First-principles data

formula, space group, functional, result
ordered Hg0.2Mg0.8S, "I-4m2, No. 119", HSE, volume of the conventional unit cell (20 atoms) 466.3 Å³
BaSr2CaSeS3, "Pm, No. 6", GGA-PBEsol, unit-cell volume 221.8 Å³; number of formula units Z 1
Pb4STe3, "R-3m, No. 166", PET-OMat-S (machine-learned potential), cell volume (hexagonal axes) 796.1 Å³; number of formula units Z 3
Ga2AlNAs2, "I-4m2, No. 119", PET-OMat-S (machine-learned potential), volume of the unit cell (Z = 2) 228.9 Å³; volume per atom 19.07 Å³
AlSiO3, P-31m, rSCAN, unit cell volume 108.0 Å³; number of atoms in the cell 10
CaMg6Y, "P4/mmm, No. 123", LDA, unit cell volume (8 atoms) 196.8 Å³
Ta5Ga2Si, "I4/mcm, No. 140", r²SCAN, unit-cell volume (Z = 4) 520.6 Å³
TaV2Mo2, "R-3m, No. 166", r²SCAN, "unit-cell volume (hexagonal axes, 15 atoms) 227.0 Å³"
CaH2P2O7, "C2/c, No. 15", r²SCAN, unit cell volume (Z = 4) 573.1 Å³
Ga2Al3PAs4, "Imm2, No. 44", PET-OMat-S (machine-learned potential), volume of the conventional unit cell 461.1 Å³; number of formula units Z 2
YNbO4, P2/c, r²SCAN, unit cell volume 146.6 Å³; number of atoms in the cell 12
In3Se2S, "Cm, No. 8", PET-OMat-S+D3(BJ) (machine-learned potential), cell volume V (24 atoms) 679.2 Å³
Hf3S4Se2, "P3m1, No. 156", r2SCAN+D3(BJ), volume of the conventional unit cell (9 atoms) 209.6 Å³
HfSi2, "Immm, No. 71", GGA-PBEsol, cell volume V (6 atoms) 93.99 Å³
RuIr2O6, "P42/mnm, No. 136", r²SCAN, volume of the unit cell 190.1 Å³; number of atoms in the cell 18; volume per atom 10.56 Å³
ZnTaF6, Immm, PET-MAD-S 1.6 (machine-learned potential), conventional cell volume 255.5 Å³; number of atoms in the cell 16; volume per atom 15.97 Å³
Ba3Sn3N4, "I4mm, No. 107", r²SCAN, volume of the unit cell 510.6 Å³; number of formula units Z 2
Co3NiAl2, "Amm2, No. 38", GGA-PBEsol, cell volume (12 atoms) 134.3 Å³
Mo4GeC2As, "P-6m2, No. 187", MACE-MPA-0 (machine-learned potential), volume of the unit cell 102.3 Å³; number of atoms in the cell 8
Nb3Pb4BiTe2, "P4/mmm, No. 123", r2SCAN+rVV10, volume of the unit cell (Z = 1) 268.1 Å³
CsTbCdSe3, "Cmcm, No. 63", HSE, cell volume 779.8 Å³; number of atoms in the cell 24
Pd2Ge, "P4/nmm, No. 129", SG4, conventional cell volume 90.69 Å³; number of formula units Z 2; volume per atom 15.11 Å³
Ba2Pd4ZnSb3, "P-4m2, No. 115", r²SCAN, unit cell volume (Z = 1) 236.1 Å³
Zn3Te2Se, "Cc, No. 9", r2SCAN+rVV10, unit cell volume 626.9 Å³; number of atoms in the cell 24; volume per atom 26.12 Å³
NaCa6TiSi4O16(O2), "P-1, No. 2", r²SCAN, cell volume V (30 atoms) 394.8 Å³
CsTlO2, "C2/c, No. 15", HSE06+D3, cell volume 1359 Å³; number of atoms in the cell 64
Li2GaAlSe2S2, "C2, No. 5", r²SCAN, volume of the unit cell 339.2 Å³; number of atoms in the cell 16
Sc5Sb, "P-62m, No. 189", r²SCAN, volume of the unit cell 140.0 Å³; number of formula units Z 1
cubic SrF2, -, GGA-PBE, unit cell volume (Z = 4) 201.7 Å³
BaLa2CuS5, "I4/mcm, No. 140", PET-OMat-S (machine-learned potential), unit cell volume 863.4 Å³; number of formula units Z 4
ordered Ba0.75Ca0.25Te, "Cmmm, No. 65", GGA-PBEsol, cell volume V (16 atoms) 626.7 Å³
ZrGeO4, I41/a, r2SCAN+rVV10, cell volume 249.8 Å³; number of atoms in the cell 24